Simulation summary

| formula | symmetry | method | conventional cell volume (hexagonal axes, 30 atoms) [Å³] |
|---|---|---|---|
| NiSc2SiO6 | R-3 | PET-OMat-S (machine-learned potential) | 304.7 |